Simulation summary

Within r²SCAN, MgIn3 [No. 221] is found to have a unit cell volume (Z = 1) of 96.74 Å³.
Within r2SCAN+D3(BJ), 3R-tungsten(IV) selenide is found to have a unit cell volume (hexagonal axes) of 185.0 Å³ and a number of atoms in the cell of 9.
NpRu2Si2 [No. 139] was studied in r²SCAN, where its unit-cell volume (Z = 2) equals 168.2 Å³.
barium iron tantalate [No. 225] was studied in GGA-PBE, where its volume of the unit cell (40 atoms) equals 548.0 Å³.
Sr2UCoO6 [No. 225] was studied in HSE, where its unit cell volume equals 549.3 Å³ and its number of formula units Z equals 4.
AgCoO2 [R-3m] was studied in DFT-LDA, where its unit cell volume (hexagonal axes, 12 atoms) equals 121.5 Å³ and its volume per atom equals 10.12 Å³.
Within r²SCAN, YNi4B2 [No. 136] is found to have a conventional cell volume (Z = 2) of 153.2 Å³.
spinel MnIn2O4 was studied in GGA-PBEsol, where its unit cell volume (56 atoms) equals 732.2 Å³.
Within r²SCAN, A15 niobium stannide [No. 223] is found to have a volume of the unit cell of 149.2 Å³, a number of atoms in the cell of 8 and a volume per atom of 18.65 Å³.
YGaSe2 [No. 166] was studied in HSE, where its unit cell volume (hexagonal axes, Z = 3) equals 319.3 Å³.
Zr2NbCo2 [No. 71] was studied in r²SCAN, where its cell volume V equals 168.4 Å³, its number of atoms in the cell equals 10 and its volume per atom equals 16.84 Å³.
Cr4Mn3AgO12 [No. 204] was studied in PBE+U, where its volume of the conventional unit cell (40 atoms) equals 416.8 Å³ and its volume per atom equals 10.42 Å³.
Within GGA-PBEsol, L-LiTa3O8 is found to have a unit cell volume (Z = 4) of 547.2 Å³ and a volume per atom of 11.40 Å³.
Within SevenNet-0 (machine-learned potential), La3Y3TaNbO14 [No. 1] is found to have a unit cell volume (22 atoms) of 317.1 Å³.
PtNiAl2 [No. 139] was studied in SevenNet-0 (machine-learned potential), where its conventional cell volume (16 atoms) equals 214.8 Å³ and its volume per atom equals 13.42 Å³.
Sr2ZrTiO6 [No. 99] was studied in r2SCAN+rVV10, where its unit cell volume equals 130.8 Å³ and its number of atoms in the cell equals 10.
Within r2SCAN+rVV10, Cu2CdO4 [Fd-3m] is found to have a cell volume of 623.3 Å³ and a number of atoms in the cell of 56.
Within r2SCAN+rVV10, CaZnSi [No. 194] is found to have a unit cell volume of 124.8 Å³ and a number of formula units Z of 2.
FePt2Ni2 [No. 160] was studied in r²SCAN, where its cell volume (hexagonal axes, Z = 3) equals 196.8 Å³.
Fe2Pd4SeS3 [No. 8] was studied in GGA-PBEsol, where its cell volume V equals 283.2 Å³ and its number of atoms in the cell equals 20.
SrPt2Zn2 [No. 129] was studied in r²SCAN, where its cell volume equals 193.7 Å³ and its number of formula units Z equals 2.
RbCuMnF6 [No. 119] was studied in r2SCAN+U, where its unit cell volume equals 263.9 Å³ and its number of formula units Z equals 2.
Within r²SCAN, Bi2Al4O9 [Pbam] is found to have a cell volume of 358.3 Å³ and a number of formula units Z of 2.
Li3Lu2ScPt3Ge3 [No. 44] was studied in HSE, where its volume of the conventional unit cell (Z = 2) equals 385.8 Å³.